Simulation summary

compound; symmetry; functional; result
LaY₂Rh₉ intermetallic; R3̄m; r²SCAN; "main component Vzz of the EFG tensor at La 8.63 ×10²¹ V/m²; EFG asymmetry (La) 0.00; La NQCC (absolute value) 43.0 MHz; frequency of the uppermost La NQR line 9.21 MHz; main component Vzz of the EFG tensor at Y 2.47 ×10²¹ V/m²; EFG asymmetry (Y) 0.00"
MgGe4V2O12; P1; r2SCAN+U; "main component Vzz of the EFG tensor at Mg 1.46 ×10²¹ V/m²; EFG asymmetry (Mg) 0.54; Mg NQCC (absolute value) 7.03 MHz; frequency of the uppermost Mg NQR line 2.01 MHz"
CuCaAsO₄; Imma; r²SCAN; "main component Vzz of the EFG tensor at Ca -3.50 ×10²¹ V/m²; EFG asymmetry (Ca) 0.38; Ca NQCC (absolute value) 3.45 MHz; frequency of the uppermost Ca NQR line 0.729 MHz; main component Vzz of the EFG tensor at Cu 9.17 ×10²¹ V/m²; EFG asymmetry (Cu) 0.94"
rubidium radium uranium oxide (Rb₂RaU₂O₇); I4/mmm; r2SCAN+U; "main component Vzz of the EFG tensor at Rb -1.46 ×10²¹ V/m²; EFG asymmetry (Rb) 0.00; Rb NQCC (absolute value) 4.72 MHz; frequency of the uppermost Rb NQR line 2.36 MHz; main component Vzz of the EFG tensor at Ra -3.60 ×10²¹ V/m²; EFG asymmetry (Ra) 0.00"
Ti2PdPt; Cmmm; r²SCAN; "main component Vzz of the EFG tensor at Ti 1.54 ×10²¹ V/m²; EFG asymmetry (Ti) 0.57; Ti NQCC (absolute value) 9.19 MHz; frequency of the uppermost Ti NQR line 1.90 MHz; main component Vzz of the EFG tensor at Pd -1.16 ×10²¹ V/m²"
Ti₃TcRh₂ intermetallic; P4/mmm; r²SCAN; "main component Vzz of the EFG tensor at Tc 6.98 ×10²¹ V/m²; EFG asymmetry (Tc) 0.00; Tc NQCC (absolute value) 21.8 MHz; frequency of the uppermost Tc NQR line 3.63 MHz; main component Vzz of the EFG tensor at Rh -4.94 ×10²¹ V/m²; EFG asymmetry (Rh) 0.00"
Ca₅MgZn₂ intermetallic; I4/mcm; r²SCAN; "main component Vzz of the EFG tensor at Mg -0.30 ×10²¹ V/m²; EFG asymmetry (Mg) 0.00; Mg NQCC (absolute value) 1.43 MHz; frequency of the uppermost Mg NQR line 0.430 MHz; main component Vzz of the EFG tensor at Zn -2.79 ×10²¹ V/m²; EFG asymmetry (Zn) 0.19"
SrAl4O7; C2/c; r²SCAN; "main component Vzz of the EFG tensor at Sr 6.68 ×10²¹ V/m²; EFG asymmetry (Sr) 0.71; Sr NQCC (absolute value) 49.3 MHz; frequency of the uppermost Sr NQR line 7.86 MHz"
C₂₄H₃₀Cl₂N₆Pd; P1̄; r2SCAN+rVV10; "main component Vzz of the EFG tensor at Cl 18.3 ×10²¹ V/m²; EFG asymmetry (Cl) 0.23; Cl NQCC (absolute value) 36.2 MHz; frequency of the uppermost Cl NQR line 18.2 MHz"
iron protactinium fluoride (Fe₂PaF₁₁); Ibam; r2SCAN+U; "main component Vzz of the EFG tensor at Fe -5.81 ×10²¹ V/m²; EFG asymmetry (Fe) 0.81"
strontium titanium niobium oxide (Sr₂TiNbO₆); P4/mmm; r2SCAN+U; "main component Vzz of the EFG tensor at Sr 0.35 ×10²¹ V/m²; EFG asymmetry (Sr) 0.00; Sr NQCC (absolute value) 2.55 MHz; frequency of the uppermost Sr NQR line 0.425 MHz; main component Vzz of the EFG tensor at Ti -1.20 ×10²¹ V/m²; EFG asymmetry (Ti) 0.00"
C18H20N2O6S2; C2; r2SCAN+rVV10; "main component Vzz of the EFG tensor at N -8.57 ×10²¹ V/m²; EFG asymmetry (N) 0.14; N NQCC (absolute value) 4.24 MHz; frequency of the uppermost N NQR line 3.33 MHz; main component Vzz of the EFG tensor at S -30.4 ×10²¹ V/m²; EFG asymmetry (S) 0.56"
SrIrCu₂ intermetallic; R3m; r²SCAN; "main component Vzz of the EFG tensor at Sr -9.38 ×10²¹ V/m²; EFG asymmetry (Sr) 0.00; Sr NQCC (absolute value) 69.2 MHz; frequency of the uppermost Sr NQR line 11.5 MHz"
Ba6Rh2PBr3; C2/m; r2SCAN+rVV10; "main component Vzz of the EFG tensor at Rh -0.48 ×10²¹ V/m²; EFG asymmetry (Rh) 0.01; main component Vzz of the EFG tensor at P 1.84 ×10²¹ V/m²; EFG asymmetry (P) 0.01"
YNi₂Sn₂ intermetallic; C2/m; r²SCAN; "main component Vzz of the EFG tensor at Sn 17.4 ×10²¹ V/m²; EFG asymmetry (Sn) 0.83"
Cu₃SbSe₄; P4̄3m; r²SCAN; "main component Vzz of the EFG tensor at Cu 2.26 ×10²¹ V/m²; EFG asymmetry (Cu) 0.00; Cu NQCC (absolute value) 12.0 MHz; frequency of the uppermost Cu NQR line 6.02 MHz; main component Vzz of the EFG tensor at Sb 0.00 ×10²¹ V/m²; main component Vzz of the EFG tensor at Se 34.5 ×10²¹ V/m²"
NaNpSnBr6; P-31c; r2SCAN+U; "main component Vzz of the EFG tensor at Br 15.8 ×10²¹ V/m²; EFG asymmetry (Br) 0.63; Br NQCC (absolute value) 118 MHz; frequency of the uppermost Br NQR line 62.7 MHz"
lithium yttrium titanium telluride (Li₃Y₃TiTe₈); R3̄m; r2SCAN+rVV10; "main component Vzz of the EFG tensor at Ti -1.00 ×10²¹ V/m²; EFG asymmetry (Ti) 0.00; Ti NQCC (absolute value) 6.00 MHz; frequency of the uppermost Ti NQR line 1.29 MHz"
Pd₉Ga₂Sn intermetallic; P4/mmm; r²SCAN; "main component Vzz of the EFG tensor at Ga -0.02 ×10²¹ V/m²; main component Vzz of the EFG tensor at Sn 0.62 ×10²¹ V/m²; EFG asymmetry (Sn) 0.00"
Mohr's salt ((NH₄)₂Fe(SO₄)₂·6H₂O); -; r2SCAN+U+rVV10; "main component Vzz of the EFG tensor at S -1.28 ×10²¹ V/m²; EFG asymmetry (S) 0.24; S NQCC (absolute value) 2.14 MHz; frequency of the uppermost S NQR line 1.08 MHz"
Mg2RhPd2Zn5; P4/mbm; r²SCAN; "main component Vzz of the EFG tensor at Pd -1.72 ×10²¹ V/m²; EFG asymmetry (Pd) 0.63; Pd NQCC (absolute value) 27.4 MHz; frequency of the uppermost Pd NQR line 7.72 MHz"
barium cobalt nitride (BaCo₂N₂); I4/mcm; r²SCAN; "main component Vzz of the EFG tensor at Ba -5.69 ×10²¹ V/m²; EFG asymmetry (Ba) 0.12; Ba NQCC (absolute value) 32.5 MHz; frequency of the uppermost Ba NQR line 16.3 MHz; main component Vzz of the EFG tensor at Co -3.53 ×10²¹ V/m²; EFG asymmetry (Co) 0.39"
Sr2FeOsO6; Fm-3m; r2SCAN+U; "main component Vzz of the EFG tensor at O 7.65 ×10²¹ V/m²; EFG asymmetry (O) 0.00; O NQCC (absolute value) 4.73 MHz; frequency of the uppermost O NQR line 1.42 MHz"
strontium indium tin nitride (Sr₄InSnN₂); Amm2; r2SCAN+rVV10; "main component Vzz of the EFG tensor at In 8.34 ×10²¹ V/m²; EFG asymmetry (In) 0.01; In NQCC (absolute value) 156 MHz; frequency of the uppermost In NQR line 26.0 MHz; main component Vzz of the EFG tensor at Sn 17.2 ×10²¹ V/m²; EFG asymmetry (Sn) 0.17"
Ca₁₂AuZn₆ intermetallic; Im3̄; r²SCAN; main component Vzz of the EFG tensor at Au 0.00 ×10²¹ V/m²
PaRb₂I₄Br₂; C2/m; r2SCAN+rVV10; "main component Vzz of the EFG tensor at Rb -1.83 ×10²¹ V/m²; EFG asymmetry (Rb) 0.05; Rb NQCC (absolute value) 5.89 MHz; frequency of the uppermost Rb NQR line 2.95 MHz; main component Vzz of the EFG tensor at I 6.71 ×10²¹ V/m²; EFG asymmetry (I) 0.86"
sodium cerium scandium selenide (Na₃CeSc₃Se₈); R3̄m; r2SCAN+rVV10; "main component Vzz of the EFG tensor at Sc 0.49 ×10²¹ V/m²; EFG asymmetry (Sc) 0.58; Sc NQCC (absolute value) 2.61 MHz; frequency of the uppermost Sc NQR line 0.539 MHz"
Sc₃Ru₂PtGa₃ intermetallic; P6̄2m; r²SCAN; "main component Vzz of the EFG tensor at Sc 1.28 ×10²¹ V/m²; EFG asymmetry (Sc) 0.27; Sc NQCC (absolute value) 6.80 MHz; frequency of the uppermost Sc NQR line 1.45 MHz; main component Vzz of the EFG tensor at Ru 6.09 ×10²¹ V/m²; EFG asymmetry (Ru) 0.00"
yttrium gold aluminum silicide (Y₂Au₅Al₈Si₂); Cmmm; r²SCAN; "main component Vzz of the EFG tensor at Y 2.29 ×10²¹ V/m²; EFG asymmetry (Y) 0.42; main component Vzz of the EFG tensor at Si 2.73 ×10²¹ V/m²"
BaCu4TiO(PO4)4; P4212; r2SCAN+U; "main component Vzz of the EFG tensor at Ba -8.11 ×10²¹ V/m²; EFG asymmetry (Ba) 0.65; Ba NQCC (absolute value) 46.3 MHz; frequency of the uppermost Ba NQR line 24.7 MHz; main component Vzz of the EFG tensor at Cu -13.0 ×10²¹ V/m²; EFG asymmetry (Cu) 0.03"
Ga₂GeBr₈; C2/m; r2SCAN+rVV10; "main component Vzz of the EFG tensor at Ga -3.87 ×10²¹ V/m²; EFG asymmetry (Ga) 0.41; Ga NQCC (absolute value) 16.0 MHz; frequency of the uppermost Ga NQR line 8.21 MHz; main component Vzz of the EFG tensor at Ge 1.60 ×10²¹ V/m²; EFG asymmetry (Ge) 0.95"
Sr₂ZnSn₂ intermetallic; C2/m; r²SCAN; "main component Vzz of the EFG tensor at Zn -1.89 ×10²¹ V/m²; EFG asymmetry (Zn) 0.24; Zn NQCC (absolute value) 5.59 MHz; frequency of the uppermost Zn NQR line 1.66 MHz"